Crystal & Space group & Case & Functional & Remark & Result \\
\hline
Al2Ta3ZrC2 & P3m1 & neutral Zr monovacancy, 32-atom simulation cell, with respect to the elemental phases & r2SCAN+SOC & - & defect formation energy 4.29 eV \\
Y8CAs4S3 & R-3m & - & DFT-r2SCAN & - & unscreened plasma energy of the conduction electrons 3.68 eV; position of the lowest plasmon resonance 1.12 eV; width of the transparency window above the plasmon 0.00 eV; solar absorptance of an opaque sample 65 %; visible light transmittance of a 10 nm film 52 %; energy width ΔE of the hyperbolic window 0.00 eV \\
AlZn2AgSe4 & I-42m & N at the Se position & DD-RSH-CAM & further charges may be stable & (+/−) level relative to the valence band maximum 0.47 eV; (+/−) level's depth below the conduction band minimum 2.36 eV \\
CoSb2O6 & P-31m & at a temperature of 300 K & r2SCAN+U & - & phonon thermal conductivity in the a direction inside one 100 nm grain 8.1 W/(m·K); κL ∥ b (within one 100 nm grain) 8.1 W/(m·K); single-grain lattice thermal conductivity κl (c axis, 100 nm grain) 6.1 W/(m·K) \\
interstitial F at the TiC(111)/4H-SiC(0001) interface & - & sheet concentration of 3.05×10¹⁴ atoms/cm² & DFT-r2SCAN & a lone dopant may differ; an idealized interface; this method failed its lab check on Si and Ge & n-SBH shift relative to the undoped interface -0.33 eV \\
Cr2Ag2SbS6 & C2/m & - & r2SCAN and HSE06 & - & frequency of the strongest IR mode 309 cm-1; infrared intensity IIR of the strongest IR-active phonon 585 km/mol; sum of infrared (IR) band intensities 2528 km/mol; maximum polar LO phonon wavenumber 398 cm-1 \\
Ce2Se3O9 & Pnma & - & r2SCAN+U shifted to the HSE06 gap & - & threshold energy for direct absorption of 1 per micrometer 3.95 eV; calculated onset energy in excess of the band gap Eg 0.09 eV; threshold energy for direct absorption of 10 per micrometer 6.42 eV; 589 nm absorption coefficient due to k-conserving transitions 0.00 per μm; theoretical maximum power conversion efficiency of a 0.5 μm thick solar cell from direct absorption 0.0 % \\
beta-MgMoO4 & C2/m & - & HSE06, with r2SCAN's spin-orbit correction & - & calculated absorber energy bandgap (Eg) in the photodiode 5.20 eV \\
Pm-3m LaAlO3(110) on R-3m GeSb2Te4(0001) & - & - & r2SCAN+rVV10 & - & separation work 0.37 J m⁻²; shortest distance across the interface 3.18 Å; interface dipole 0.08 eV \\
Gd2O2Se & P-3m1 & - & DFT-r2SCAN & - & cv at 298 K 0.257 J/(g K) \\
Ga2InAs3 & C222_1 & - & DFT-HSE06 & - & calculated minimum direct band gap 0.906 eV \\
CrScPoO6 & P-31c & - & DFT-r2SCAN & - & magnitude of the Cr spin magnetic moment with spin-orbit coupling 2.03 μ_B \\
U3MgNa4N8 & R-3m & - & r2SCAN shifted to the HSE06 gap & - & ordinary-ray index of refraction at a wavelength of 589 nm 2.81; refractive index along the c axis at 589 nm 2.25 \\
Ru7Ag & P4/mmm & - & DFT-r2SCAN & - & lowest zone-center optical phonon frequency (negative if imaginary) 70.62 cm-1 \\
ZrTa5C5 & C2/m & - & DFT-r2SCAN & - & bulk modulus B 286 GPa \\
ZrSiTe & P4/nmm & - & PBEsol + spin-orbit coupling & - & resistivity ρ at 300 K 30.0 μΩ-cm \\
Sn3PtPd4Ba2 & P-4m2 & - & DFT-r2SCAN & - & ratio of absorption cross-section to particle volume for a small sphere suspended in water at wavelengths of 400 to 700 nm 30 μm²/μm³; ratio of absorption cross-section to particle volume for a small sphere suspended in water at wavelengths of 700 to 1350 nm 7.2 μm²/μm³ \\
melt-quenched amorphous Si29.5Ca10.9O38.7N20.8 & - & - & r2SCAN+rVV10 & a learned potential made the glass & density ρ 2.757 g/cm³; E-modulus 98.876 GPa; mean cationic coordination number ⟨CN⟩ 4.551; average bond length 1.947 Å; ΔE_form -2.383 eV atom⁻¹ \\
Sc10Ge3Si3 & P-62m & - & DFT-r2SCAN & - & number of interstitial electrons per formula unit 0.46 \\
Sc2TeSe2 & Immm & - & a calculation of effective masses (r2SCAN on HSE06+D3's structure, without spin-orbit coupling) & - & abs(Ev↑ − Ev↓) 0.00 eV \\
Mo2SSeTe2 & - & neutral Te vacancy (site 2 of 2) in a sheet, 36-atom cell & N12-SX & doubtful & ionisation energy 5.44 eV \\
SnZn2SiP4 & I-4 & - & r2SCAN+rVV10 & - & ΔHf -0.32 eV atom⁻¹ \\
AgZn5C3 & Pmc21 & no spin & DFT-r2SCAN & - & ΔHf 0.01 eV atom⁻¹ \\
Fe6O7F5 & C2 & - & DFT-HSE06 & - & max abs(m) in Fe atomic spheres 3.95 μ_B; max abs(m) in O atomic spheres 0.11 μ_B; max abs(m) in F atomic spheres 0.11 μ_B \\